When monoclinic Au₄InAl [#11] is calculated with r2SCAN, the energy above hull is 60 meV/atom, the cohesive energy is 3.48 eV/atom, the states at Fermi level is 0.30 per eV per atom, the unenhanced Sommerfeld coefficient is 4.26 mJ/(mol K²), the density is 14.01 g/cm³ and the formation energy with spin-orbit coupling is -0.208 eV/atom. We ran r2SCAN on cubic HfNH [#216] and found that its vibrational entropy (50 K) is 3.9 J/(mol K), its vibrational entropy (100 K) is 13.8 J/(mol K), its vibrational entropy (200 K) is 31.5 J/(mol K), its vibrational entropy (298 K) is 46.5 J/(mol K), its vibrational entropy (600 K) is 82.2 J/(mol K) and its vibrational entropy (1000 K) is 115.2 J/(mol K). When Hägg carbide χ-Fe₅C₂ is calculated with PBEsol+DMFT, the electronic heat capacity coefficient γ is 56.770 mJ/(mol K²). When a (100)-oriented monoclinic Pt₆Ni₂Al surface [#12] (8.1 Å film) is calculated with PBEsol+DMFT, the electronic heat capacity coefficient γ is 54.351 mJ/(mol K²). We ran r2SCAN+rVV10 on orthorhombic BaTeS₃ [#62] and found that its isochoric heat capacity (50 K) is 49.0 J/(mol K), its isochoric heat capacity (100 K) is 83.0 J/(mol K), its isochoric heat capacity (200 K) is 108.5 J/(mol K), its isochoric heat capacity (298 K) is 116.5 J/(mol K), its isochoric heat capacity (600 K) is 122.5 J/(mol K) and its isochoric heat capacity (1000 K) is 124.0 J/(mol K). We ran r2SCAN on rhombohedral Li₂RhOsO₆ [#146] and found that its energy above hull is 31 meV/atom, its cohesive energy is 4.79 eV/atom, its states at Fermi level is 0.30 per eV per atom, its unenhanced Sommerfeld coefficient is 7.0 mJ/(mol K²), its density is 6.95 g/cm³ and its formation energy with spin-orbit coupling is -1.418 eV/atom. When cubic Ga₈As₇P [#216] is calculated with r2SCAN, the volume at 300 K is 22.58 Å³/atom, the density at 300 K is 5.12 g/cm³, the static bulk modulus is 74 GPa, the bulk modulus at 0 K is 73 GPa, the bulk modulus at 300 K is 72 GPa and the heat capacity at constant pressure at 300 K is 370 J/(mol K). We ran r2SCAN on rhombohedral Ca₃Ta₃NbN₈ [#166] and found that its energy above hull is 53 meV/atom, its cohesive energy is 6.36 eV/atom, its states at Fermi level is 0.22 per eV per atom, its unenhanced Sommerfeld coefficient is 7.7 mJ/(mol K²), its density is 7.60 g/cm³ and its formation energy with spin-orbit coupling is -1.364 eV/atom. We ran PBEsol+DMFT on the (10-10) surface of HfNiGe [P63mc] (3.5 Å film) and found that its electronic heat capacity coefficient γ is 13.746 mJ/(mol K²). When Nb2C [Pbcn] (spin-orbit: if heavy) is calculated with r2SCAN with the coupling to phonons, the Sommerfeld coefficient γ in r2SCAN, with any correction for spin-orbit coupling is 3.53 mJ/(mol K²). Measurements on NbC0.5 (alloy, orthorhombic) find a Sommerfeld coefficient of 0.839 mJ/(mol K²). We ran r2SCAN+rVV10 on orthorhombic Fr₃TlAs [#63] and found that its energy above hull is 39 meV/atom, its states at Fermi level is 0.55 per eV per atom, its unenhanced Sommerfeld coefficient is 6.50 mJ/(mol K²), its density is 6.19 g/cm³ and its formation energy with spin-orbit coupling is -0.338 eV/atom. We ran PET-OMAD-S (machine-learned potential) on rhombohedral CdAlBiSe [#160] and found that its lowest optical phonon at the zone centre (negative if imaginary) is 33.37 cm⁻¹, its mean linear thermal expansion coefficient at 300 K is 7.648 10⁻⁶/K, its thermal expansion coefficient across the c axis at 300 K is 1.846 10⁻⁶/K, its thermal expansion coefficient along the c axis at 300 K is 19.25 10⁻⁶/K, its mean Grüneisen parameter at 300 K is 0.776 and its heat capacity at constant pressure at 300 K is 94.92 J/(mol K). When trigonal PdPt₃In₂Te₆ [#164] is calculated with r2SCAN+rVV10, the energy above hull is 0.0 meV/atom, the cohesive energy is 4.07 eV/atom, the states at Fermi level is 0.34 per eV per atom, the unenhanced Sommerfeld coefficient is 9.7 mJ/(mol K²), the density is 9.50 g/cm³ and the formation energy with spin-orbit coupling is -0.449 eV/atom. When cubic MgRuPtGa [#216] is calculated with r2SCAN, the energy above hull is 71 meV/atom, the cohesive energy is 4.68 eV/atom, the states at Fermi level is 0.30 per eV per atom, the unenhanced Sommerfeld coefficient is 2.80 mJ/(mol K²), the density is 11.38 g/cm³ and the formation energy with spin-orbit coupling is -0.534 eV/atom. We ran r2SCAN on Mg3InGa7 [Cmcm] and found that its energy above hull is 103 meV/atom, its cohesive energy is 2.52 eV/atom, its states at Fermi level is 0.29 per eV per atom, its unenhanced Sommerfeld coefficient is 7.4 mJ/(mol K²) and its density is 5.10 g/cm³. When tetragonal Y₂VO₄(AsO₄) [#119] is calculated with r2SCAN, harmonic, the ratio of the lowest phonon gap's upper edge to its lower (1 if there is no gap) by r2SCAN is 1.5, the zero-point energy by r2SCAN is 73.1 meV per atom and the vibrational entropy at 298 K by r2SCAN is 228 J/(mol K).